Simulation summary

PET-OMAD-S (machine-learned potential) predicts that Nb3Ta2Mo2 [R-3m] has a unit cell volume (hexagonal axes, Z = 3) of 353.9 Å³.
DFT-r2SCAN predicts that Hf2ReOs [Fm-3m] has a unit cell volume (Z = 4) of 274.9 Å³.
SevenNet-0 (machine-learned potential) predicts that rhombohedral TaV₂Co₆Ni₃ [R3̄m] has a unit cell volume (hexagonal axes) of 411.2 Å³ and a number of formula units Z of 3.
DFT-PBEsol gives L12 Ag₃In a unit cell volume (4 atoms) of 70.85 Å³ and a volume per atom of 17.71 Å³.
DFT-r2SCAN predicts that Zr3Mn2In [P4/mmm] has a unit cell volume of 120.6 Å³ and a number of formula units Z of 1.
PET-OMAD-S (machine-learned potential) predicts that monoclinic CaWAs₃ [C2/m] has a unit cell volume of 488.9 Å³, a number of atoms in the cell of 20 and a volume per atom of 24.45 Å³.
DFT-PBEsol predicts that orthorhombic Al₄PAsSb₂ [Amm2] has a unit cell volume of 402.8 Å³, a number of formula units Z of 2 and a volume per atom of 25.17 Å³.
SCAN predicts that monoclinic WO3 [P21/c] has a unit cell volume (32 atoms) of 422.1 Å³.
DFT-r2SCAN predicts that tetragonal Ta₄MoW₃N₄ [I4mm] has a unit cell volume of 299.0 Å³ and a number of formula units Z of 2.
DFT-r2SCAN predicts that wurtzite SiGe [P63mc] has a unit cell volume of 85.12 Å³ and a number of atoms in the cell of 4.
r²SCAN+rVV10 gives orthorhombic RuO(NO₃)₂ [Cmcm] a unit cell volume (Z = 4) of 480.4 Å³.
DFT-HSE06 predicts that rhombohedral LaInS₂ [R3̄m] has a unit cell volume (hexagonal axes, Z = 3) of 348.5 Å³.
WC gives cubic Y₆SnGeC₂ [Fm3̄m] a unit cell volume of 888.5 Å³ and a number of atoms in the cell of 40.
r²SCAN+rVV10 predicts that monoclinic RbNa₂HfCl₈ [P2/m] has a unit cell volume (12 atoms) of 330.6 Å³ and a volume per atom of 27.55 Å³.
DFT-PBEsol gives orthorhombic Cs₂Rb [Fmmm] a unit cell volume of 1201 Å³ and a number of formula units Z of 4.
DFT-HSE06 predicts that monoclinic Pt₂Mg₃ [C2/m] has a unit cell volume of 184.8 Å³, a number of atoms in the cell of 10 and a volume per atom of 18.48 Å³.
r²SCAN+D3(BJ) predicts that PdBr3 [C2/m] has a unit cell volume of 423.6 Å³ and a number of atoms in the cell of 16.
DFT-r2SCAN predicts that monoclinic SrLaAgS₃ [C2/m] has a unit cell volume (Z = 4) of 604.1 Å³ and a volume per atom of 25.17 Å³.
TPSS gives face-centered cubic gold a unit cell volume of 69.81 Å³ and a number of atoms in the cell of 4.
r²SCAN+rVV10 gives monoclinic NaScGe₂O₆ [C2/c] a unit cell volume of 490.4 Å³ and a number of formula units Z of 4.
PET-MAD-S 1.6+D3(BJ) (machine-learned potential) gives HfSnS4 [I-4] a unit cell volume of 330.4 Å³ and a number of atoms in the cell of 12.
DFT-r2SCAN gives rhombohedral Fe₂Co₂Al [R3̄m] a unit cell volume (hexagonal axes) of 342.9 Å³ and a number of atoms in the cell of 30.
r²SCAN+rVV10 predicts that monoclinic C₁₂H₈CoN₄O₂ [P2₁/c] has a unit cell volume (54 atoms) of 551.9 Å³ and a volume per atom of 10.22 Å³.
SevenNet-0 (machine-learned potential) predicts that CaHgOS [P63mc] has a unit cell volume of 164.2 Å³ and a number of formula units Z of 2.